DFT results

Ba₃In₄Sn₄ (No. 71) / r²SCAN / energy above hull (E_hull) 70 meV/atom / cohesive energy 3.16 eV/atom / Fermi-level density of states 0.34 per eV per atom / bare Sommerfeld coefficient 8.9 mJ/(mol K²) / mass per unit volume 6.18 g/cm³ / formation enthalpy with spin-orbit coupling -0.544 eV/atom
As₃Co₃NiS₅ (No. 146) / r²SCAN / energy above hull (E_hull) 52 meV/atom / cohesive energy 3.93 eV/atom / Fermi-level density of states 0.26 per eV per atom / bare Sommerfeld coefficient 7.4 mJ/(mol K²) / mass per unit volume 5.90 g/cm³